Computed values

formula & symmetry & case & functional & remark & formation energy with Fermi level in mid gap [eV] \\
\hline
monoclinic C$_2$H$_9$BKN & P2$_1$/c & N vacancy (VN), in equilibrium with the phases into which the crystal would decompose & r²SCAN+rVV10 with HSE06 band edges & - & 0.51 \\
triclinic ordered Ga$_{1.75}$Al$_{0.25}$O$_3$ & P$\bar{1}$ & Ga antisite on the Al site (GaAl), in the growth that favours it most & r²SCAN with HSE06 band edges & - & 0.11 \\
K2MgH4 & I4/mmm & Mg on K's site, in equilibrium with the phases into which the crystal would decompose & r²SCAN with HSE06 band edges & - & 0.95 \\
orthorhombic Cu$_2$AgPS$_4$ & Pmn2$_1$ & Ag self-interstitial ($\mathrm{Ag_{i}}$), in the growth that favours it most & r²SCAN with HSE06 band edges & - & 1.78 \\
defect chalcopyrite zinc aluminum selenide & - & Se antisite on the Al site (SeAl), site 2b at 0 0 0.5, in the growth that favours it most & r²SCAN with HSE06 band edges & further charges may be stable & 1.77 \\
monoclinic As$_2$Se$_2$S & C2/m & Se antisite on the As site (SeAs), site 4i at 0.11 0 0.42, in the growth that favours it most & r²SCAN+rVV10 with HSE06 band edges & - & 0.61 \\
triclinic ordered CaZr$_{0.5}$Ti$_{0.5}$SiO$_5$ & P$\bar{1}$ & O vacancy (VO), site 2i at 0.27 0.39 0.11, in the growth that favours it most & r²SCAN with HSE06 band edges & further charges may be stable & -0.77 \\
GaAlP2 & P-4m2 & Mg on Ga's site, in the growth that favours it most & r²SCAN with HSE06 band edges & - & 0.54 \\